monoclinic barium yttrium copper sulfide (Ba2YCu5S6) (space group C2/m, monoclinic) by r2SCAN meta-GGA => highest phonon frequency ω_max 386 1/cm, highest LO phonon frequency at Γ 386 1/cm, mean phonon frequency 165 1/cm, equivalent Debye temperature for the first phonon frequency moment 317 K, largest gap in the vibrational density of states (VDOS) 38 1/cm, phonon zero-point energy E_ZP 30.7 meV/atom